DFT results

| Crystal | Space group | System | Theory | Magnetic moment per atom [Bohr magnetons per atom] |
|---|---|---|---|---|
| Fe₃Ni | Immm, orthorhombic | at 8 gigapascals | DFT-PBEsol | 1.99 |